Computed values

DFT (r2SCAN) run on MgZrIrIn (F4̄3m), -3% [110] uniaxial strain finished: density = 9.858 g/cm³, mean distance to the nearest neighbour = 2.825 Å, shortest distance from Ir to its first shell of neighbours = 2.819 Å, longest distance from Ir to its first shell of neighbours = 2.881 Å, mean transverse strain = 1.135 %
DFT (r2SCAN) run on Nb15CrC16 (Im-3m) finished: density = 7.62 g/cm³, energy above competing phases = 22 meV/atom, cohesive energy = 7.51 eV/atom, states at Fermi level = 0.37 per eV per atom